BeBaSiO4 (Cm, monoclinic)
functional: r2SCAN, at 300 K with vibrations
equilibrium volume at 300 K (r2SCAN + phonons): 13.88 Å³/atom

W2Ti3O12 (Pbcn, orthorhombic)
functional: r2SCAN, at 300 K with vibrations
equilibrium volume at 300 K (r2SCAN + phonons): 16.38 Å³/atom